Computed values

Cs2CuBrCl6 in I4/mmm was studied in r²SCAN+rVV10, where its electron effective mass equals 0.41 m0.
Within r²SCAN+rVV10, AgNa2Sb in Cmcm (at 300 K) is found to have a phononic part of the thermal conductivity for heat flow along the crystallographic a axis of 1.1 W/mK, a κL,b of 1.2 W/mK and a κ_lat (c axis) of 1.9 W/mK.
Cu2O5Sc2 in Pna2_1 was studied in r²SCAN and HSE06, where its frequency of the most intense IR-active phonon equals 436 1/cm, its integrated IR intensity (strongest peak) equals 1820 km/mol, its summed IR intensity ΣI_IR equals 7523 km/mol and its ωLO,max equals 698 1/cm.
Within r2SCAN meta-GGA, CoNiRhTa in Pmmm is found to have a μ_0M_s of 0.20 T and a spin polarisation at the Fermi level of -83 %.
half-Heusler PtSbSc was studied in derived from VASP (r²SCAN) and from the RPA on formation and cohesion (on r²SCAN's orbitals), where its ΔEf(RPA) − ΔEf(DFT) equals 0.07 eV atom⁻¹.
Within r²SCAN+rVV10, the Fm-3m Au(100)/Fm-3m CaO(100) interface, coincidence cell 2 is found to have a shortest interatomic distance across the interface of 2.28 Å and an interface dipole (ID) of 2.06 eV.
C2MnSc in P6_3/mmc was studied in r2SCAN meta-GGA, where its elastic modulus c11 equals 324 GPa, its elastic modulus c12 equals 113 GPa, its elastic modulus c13 equals 78.2 GPa, its elastic modulus c33 equals 386 GPa and its elastic modulus c44 equals 144 GPa.
Within LAK, NiPt3Si8 in Pm-3m (+2.4% biaxial strain in the (110) plane) (remark: doubtful) is found to have a strain energy of 9.984 meV/atom.
GeO6SiSr2 in P2_1 was studied in evGW@r²SCAN, where its theoretical smallest direct gap equals 7.595 eV.
Ni4SbSn in P4mm was studied in HSE06 hybrid DFT, where its density of states within about 0.2 eV of the Fermi energy equals 0.467 states/eV per atom.
Within GGA-PBEsol, Cd2SeSn2Te3 in I4/mmm is found to have an E_f of -0.30 eV atom⁻¹.
Within HSE06 hybrid DFT, LiRbSe in P4/nmm (carriers: holes) is found to have a smallest eigenvalue of the HSE06 hole effective mass tensor of 0.74 m0, a mh* in the heaviest direction (HSE06) of 6.54 m0, a hole density-of-states effective mass (HSE06) of 1.29 m0, an assured HSE06 hole DOS effective mass of 1.29 m0, a valence-band Nv*K* at the HSE06 level of 1.4 and an assured hole complexity factor calculated with the HSE06 hybrid functional of 1.4.